Computed values

Task: estimate the r2SCAN+rVV10 result for BeSc2C2 [I4/mmm, tetragonal].
Answer: calculated band gap 0.00 eV

Q: What does HSE06+D3(BJ) give for GaIn2TeSe2 [P3m1, trigonal] ([11-20] axis strained uniaxially by +0.8%)?
A: The calculated band gap is 0.76 eV.

Task: estimate the DFT (PBEsol) result for Co4La2GeSb3 [P-4m2, tetragonal].
Answer: calculated band gap 0.00 eV

Q: What does hybrid DFT (HSE06) give for SnV7 [I4/mmm, tetragonal]?
A: The calculated band gap is 0.00 eV.

Q: What does hybrid DFT (HSE06) give for Fr6PoO6 [R-3, rhombohedral]?
A: The calculated band gap is 2.39 eV.

Task: estimate the r2SCAN+D3(BJ) result for a sheet of Sb2SSe2.
Answer: calculated band gap 0.80 eV

Q: What does DFT (r2SCAN) give for Ti4NiS8 [R-3m, rhombohedral]?
A: The calculated band gap is 0.00 eV.

Q: What does hybrid DFT (HSE06) give for Ag2GeSbS4 [Pmn21]?
A: The calculated band gap is 0.00 eV.

Task: estimate the r2SCAN+U result for lithium manganate(V) [P-43m, cubic].
Answer: calculated band gap 2.15 eV

Q: What does hybrid DFT (HSE06) give for InLuF6 [P21/m, monoclinic]?
A: The calculated band gap is 6.91 eV.

Q: What does hybrid DFT (HSE06) give for YSi3 [Pm-3m, cubic]?
A: The calculated band gap is 0.00 eV.

Task: estimate the hybrid DFT (HSE06) result for MnSr4N4 [Pnma, orthorhombic].
Answer: calculated band gap 1.86 eV